At the DFT-HSE06 level, an Al-on-W substitution (Al(W)) in 2H-WSe₂ [P6₃/mmc, no. 194] (remark: further charges may be stable) shows a zero phonon line (electron capture at charge 0) of 0.96 eV, a relaxation energy (electron capture at charge 0) of 0.06 eV, an emission peak if radiative (electron capture at charge 0) of 0.89 eV and an emission width at 300 K (electron capture at charge 0) of 0.13 eV.

At the r2SCAN with HSE06 band edges level, a B-on-C substitution (B(C)) in antifluorite Mg₂C shows a zero phonon line (hole capture at charge -1) of 0.75 eV, a relaxation energy (hole capture at charge -1) of 0.25 eV, a mean phonon energy (hole capture at charge -1) of 50 meV, a lower bound on the Huang Rhys factor (hole capture at charge -1) of 5.0, a classical barrier to nonradiative capture (hole capture at charge -1) of 0.25 eV and an emission peak if radiative (hole capture at charge -1) of 0.50 eV.

According to r2SCAN with HSE06 band edges, a missing Al atom (V(Al)) in ZnAlAsS [R3m, no. 160] has a zero phonon line (electron capture at charge +3) of 1.46 eV, a relaxation energy (electron capture at charge +3) of 0.63 eV, an emission peak if radiative (electron capture at charge +3) of 0.84 eV and an emission width at 300 K (electron capture at charge +3) of 0.43 eV.

At the r2SCAN+rVV10 with HSE06 band edges level, antisite Rb on the Y sublattice (Rb(Y)) in RbYS₂ [R-3m, no. 166] (remark: further charges may be stable) shows a zero phonon line (electron capture at charge -1) of 2.20 eV, a relaxation energy (electron capture at charge -1) of 0.54 eV, a mean phonon energy (electron capture at charge -1) of 24 meV, a lower bound on the Huang Rhys factor (electron capture at charge -1) of 22.1, a classical barrier to nonradiative capture (electron capture at charge -1) of 1.27 eV and an emission peak if radiative (electron capture at charge -1) of 1.66 eV.

At the r2SCAN+rVV10 with HSE06 band edges level, O on S's site in HfS3 [Cmcm] (site 4c at 0 0.72 0.25) shows a zero phonon line (hole capture at charge -2) of 1.57 eV, a relaxation energy (hole capture at charge -2) of 0.61 eV, a mean phonon energy (hole capture at charge -2) of 24 meV, a lower bound on the Huang Rhys factor (hole capture at charge -2) of 25.3, a classical barrier to nonradiative capture (hole capture at charge -2) of 0.38 eV and an emission peak if radiative (hole capture at charge -2) of 0.96 eV.

At the r2SCAN with HSE06 band edges level, W on Nb's site in LuNbO4 [P2/c] (remark: further charges may be stable) shows a zero phonon line (hole capture at charge 0) of 3.72 eV, a relaxation energy (hole capture at charge 0) of 0.86 eV, a mean phonon energy (hole capture at charge 0) of 84 meV, a lower bound on the Huang Rhys factor (hole capture at charge 0) of 10.3, a classical barrier to nonradiative capture (hole capture at charge 0) of 2.37 eV and an emission peak if radiative (hole capture at charge 0) of 2.86 eV.

At the r2SCAN+rVV10 with HSE06 band edges level, Cl on S's site in Sb2S3 [C2/m] (site 4i at 0.43 0 0.15) shows a zero phonon line (hole capture at charge -1) of 1.28 eV, a relaxation energy (hole capture at charge -1) of 0.71 eV, a mean phonon energy (hole capture at charge -1) of 15 meV, a lower bound on the Huang Rhys factor (hole capture at charge -1) of 45.9, a classical barrier to nonradiative capture (hole capture at charge -1) of 0.12 eV and an emission peak if radiative (hole capture at charge -1) of 0.57 eV.

At the r2SCAN+rVV10 with HSE06 band edges level, interstitial H in CsSCN [Pnma] shows a zero phonon line (electron capture at charge +1) of 2.75 eV, a relaxation energy (electron capture at charge +1) of 1.37 eV, a mean phonon energy (electron capture at charge +1) of 77 meV, a classical barrier to nonradiative capture (electron capture at charge +1) of 0.35 eV, an emission peak if radiative (electron capture at charge +1) of 1.38 eV and an emission width at 300 K (electron capture at charge +1) of 0.80 eV.